[DFT-r2SCAN] Al₂Na₂Se₃ (space group C2/m): effective mass of electrons at an angle of 7° to [101] = 0.37 m₀, effective mass of electrons at an angle of 21° to [10−1] = 0.51 m₀, effective mass of electrons along the crystallographic b axis = 0.60 m₀
[r2SCAN+rVV10] C₈H₁₄CuN₄O₆ (space group P2₁): electron effective mass me* along the a direction = 28 m₀
[DFT-r2SCAN] MgSe₂ (space group Pnnm): electron effective mass me* along the a direction = 0.31 m₀, electron mass parallel to the c-axis = 0.48 m₀, effective mass of electrons along the crystallographic b axis = 0.85 m₀
[r2SCAN+rVV10] ordered Cs₁.₅Na₀.₅AuP (space group Pm): effective mass of electrons along the crystallographic b axis = 0.34 m₀, effective mass of electrons in the [10−1] direction = 0.62 m₀, effective mass of electrons in the [101] direction = 0.77 m₀
[DFT-r2SCAN] KFePt3O8 (space group Cm): effective mass of electrons at an angle of 19° to the crystallographic a axis = 6.9 m₀, electron effective mass along a direction 19° from the reciprocal axis c* = 12 m₀, effective mass of electrons along the crystallographic b axis = 13 m₀
[r2SCAN+rVV10] Th(C₂O₄)₂·4H₂O (space group C2/c): electron m* at 4° relative to the c axis = 1.8 m₀, effective mass of conduction electrons along a direction inclined 4° to the reciprocal lattice vector a* = 4.3 m₀, effective mass of electrons along the crystallographic b axis = 5.9 m₀
[r2SCAN+U+rVV10] CsMnBr3 (space group R-3m): ab-plane effective electron mass = 1.1 m₀, electron mass parallel to the c-axis = 5.9 m₀
[r2SCAN+U+rVV10] ordered Cs₀.₅K₀.₅VCl₄ (space group R-3): ab-plane effective electron mass = 19 m₀, electron mass parallel to the c-axis = 17 m₀
[r2SCAN+rVV10] C22H22N2O6 (space group P-1): effective mass of conduction electrons along a direction inclined 10° to the reciprocal lattice vector a* = 2.5 m₀, electron effective mass at 7° from the b axis = 9.0 m₀
[r2SCAN+rVV10] C₅H₁₆CrN₂O₄ (space group P-1): effective mass of electrons at an angle of 10° to the crystallographic a axis = 9.8 m₀, effective mass of electrons at an angle of 13° to [111] = 28 m₀
[r2SCAN+rVV10] C₁₀H₁₈BaN₂O₁₈ (space group C2/m): electron effective mass along a direction 18° from the reciprocal axis c* = 1.8 m₀, effective mass of electrons along the crystallographic b axis = 6.8 m₀, effective mass of electrons at an angle of 18° to the crystallographic a axis = 10 m₀
[DFT-r2SCAN] GaSm₂SbO₇ (space group Imma): electron effective mass me* along the a direction = 0.36 m₀, electron mass parallel to the c-axis = 0.39 m₀, effective mass of electrons along the crystallographic b axis = 0.39 m₀